Within r²SCAN, orthorhombic lanthanum orthoborate (LaBO3) (space group Ama2) is found to have a hole mass (along a) of 0.51 m_e, a hole mass (along b) of 4.1 m_e and a hole mass (along c) of 4.6 m_e. Within PBEsol, hexagonal Y3NiLiCuAl3 (space group P-62c) (biaxial ε∥ = +1.6%, (0001) plane) is found to have a volume of 19.1 Å³/atom.